Simulation summary

Q: What does r2SCAN+rVV10 give for RbPuGeSe$_3$ in P2$_1$/m?
A: The volume of the conventional unit cell (Z = 2) is 380.2 Å³ and the volume per atom is 31.68 Å³.

Task: estimate the PET-OMAD-S (machine-learned potential) result for SrZn$_2$As$_2$ in P-3m1.
Answer: unit cell volume 109.1 Å³ and number of formula units Z 1